Simulation summary

We ran r²SCAN on NaW3C2N2 [P63/mmc] and found that its bulk modulus is 249 GPa. We ran r2SCAN+D3 on wurtzite BeO [P63mc] and found that its bulk modulus is 230 GPa. Measurements on BeO (P63mc) find a bulk modulus of 220 GPa (room temperature or extrapolated to static limit).